Simulation summary

According to r²SCAN, Ni₉Y₂Sr (R3̄m) has an avg. Bader vol. (Sr) of 15.7 Å^3, an avg. Bader vol. (Y) of 14.5 Å^3 and an avg. Bader vol. (Ni) of 14.4 Å^3.
At the r2SCAN+rVV10 level, Bi₂PmNa₃Te₆ (C2/m) shows a valence-band separation Ev1 − Ev2 of 0.11 eV.
At the r²SCAN level, InMgSrGe₂ (I4̄m2) shows a ρλ product along the least favorable axis of 41.0 ×10⁻¹⁶ Ω m².
At the r2SCAN+rVV10 level, In₃CaTl₃I₈ (R3̄m) shows a formation enthalpy of -0.82 eV per atom.
At the r²SCAN level, Cu₄PtTa (F4̄3m) shows a V/N of 12.8 A^3/atom.
At the r2SCAN+rVV10 level, Ag2ICl2 (Immm) shows a L* (CIELAB colour) of 74, an a* (CIELAB colour) of -3, a b* value of 62 and a chroma in the CIE L*a*b* colour space of 62.
According to r²SCAN, Mg3ZnO4 (P-43m) (at 600 K) has a κ_lat of 19 W m-1 K-1, a κ_lat without phonon-isotope scattering of 20 W m-1 K-1, a lattice thermal conductivity at a grain size of 100 nm of 13 W m-1 K-1, a thermal diffusivity of the lattice of 5.8 mm²/s, an isochoric heat capacity per unit volume of 3.23 MJ/(m³ K) and an anharmonic phonon linewidth as a percentage of phonon frequency (weighted by heat capacity) of 1.5.
According to r²SCAN, Zn₅Ni₂La (Immm) has an elastic modulus c11 of 117 GPa, an elastic modulus c12 of 75.1 GPa, an elastic modulus c13 of 58.8 GPa, an elastic modulus c22 of 161 GPa, an elastic modulus c23 of 65.2 GPa and an elastic modulus c33 of 115 GPa.
At the r2SCAN+rVV10 level, I4/m Ti4O5(101) on I-42d CuBS2(101) shows a closest atomic contact across the interface of 2.15 angstrom and an interface dipole Δ of -1.17 eV.
At the r2SCAN+rVV10 level, CuPS₃ (R3̄) shows a net magnetization of 0.12 T and a spin polarization P at the Fermi energy of -55 %.
According to r²SCAN, Ta₇Li₃O₁₉ (P6₃/m) (remark: elastically unstable) has an elastic modulus c11 of 261 GPa, an elastic modulus c12 of 267 GPa, an elastic modulus c13 of 93.9 GPa, an elastic modulus c33 of 379 GPa and an elastic modulus c44 of 77.7 GPa.
At the r²SCAN level, ReMoHf₂ (Fm3̄m) shows a V/N of 17.7 A^3/atom.